When La5ZnTe4 [I4/m, tetragonal] is calculated with r2SCAN+rVV10, the magnetic moment is 0.00 μB/formula unit.

When FeO [C2/c] is calculated with r2SCAN+U, the magnetic moment is 0.00 μB/formula unit.

When Cu8Ga7SbO16 [C2/m, monoclinic] is calculated with r2SCANh, the magnetic moment is 0.00 μB/formula unit.

We ran r²SCAN on TiV2Sb [Ama2, orthorhombic] and found that its magnetic moment is 0.00 μB/formula unit.

When MoTe2 [P63/mmc] is calculated with HSE06+D3, the magnetic moment is 0.00 μB/formula unit.

When Fe2MnGa [Fm-3m] is calculated with LDA (remark: in its own antiferromagnetic order), the magnetic moment is 0.00 μB/formula unit.

We ran vdW-DF3-opt2 on Si15AsSe16S16 [P1, triclinic] and found that its magnetic moment is 0.00 μB/formula unit.

When TiMn2Cd [P4/mmm, tetragonal] is calculated with PBEsol (remark: doubtful; another spin order may be lower), the magnetic moment is 3.86 μB/formula unit.

When chromous orthosilicate (Cr2SiO4) [Fddd, orthorhombic] is calculated with B3LYP (remark: in its own antiferromagnetic order), the magnetic moment is 0.00 μB/formula unit.

When C14H12MnNO3 [P-1, triclinic] is calculated with r2SCAN+rVV10, the magnetic moment is 0.00 μB/formula unit.

We ran r2SCAN+rVV10 on Zr4Se3S5 [R3m] and found that its magnetic moment is 0.00 μB/formula unit.

When V2GeO5 [Cmc2_1, orthorhombic] is calculated with PBE+U, the magnetic moment is 0.00 μB/formula unit.

When WTe3O12 [P-1] is calculated with r²SCAN, the magnetic moment is 0.00 μB/formula unit.

We ran r2SCAN+rVV10 on YFe2NiGa4 [R-3m, rhombohedral] (remark: another spin order may be lower) and found that its magnetic moment is 4.96 μB/formula unit.

We ran PBEsol on FeZn [Pm-3m, cubic] (remark: another spin order may be lower) and found that its magnetic moment is 2.07 μB/formula unit.

When L10 FeAu is calculated with mBEEF, the magnetic moment is 3.10 μB/formula unit.

When Na2WO4 [C2/c] is calculated with r²SCAN, the magnetic moment is 0.00 μB/formula unit.

When β-niobium(V) oxynitride is calculated with r2SCAN+rVV10, the magnetic moment is 0.00 μB/formula unit.

We ran HSEsol on OsAl2 [I4/mmm, tetragonal] and found that its magnetic moment is 0.00 μB/formula unit.

We ran r2SCAN+rVV10 on SrAl2S4 [Cccm] and found that its magnetic moment is 0.00 μB/formula unit.

We ran rev-vdW-DF2 on VCo3 [I4/mmm] (remark: another spin order may be lower) and found that its magnetic moment is 1.81 μB/formula unit.

We ran PW91 on Co2CuNi [Cmmm, orthorhombic] (remark: another spin order may be lower) and found that its magnetic moment is 3.82 μB/formula unit.

We ran SCAN on MnFeNi6 [P4/mmm, tetragonal] and found that its magnetic moment is 10.83 μB/formula unit.

When V2OSe2 [I4/mmm, tetragonal] is calculated with r²SCAN, the magnetic moment is 0.00 μB/formula unit.